Simulation summary

PET-OMat-S (machine-learned potential) run on V₂WO₈ [P1], P1 order with 30% unlike pairs finished: energy relative to the Cm ordering with 20% unlike pairs = 34.94 meV/atom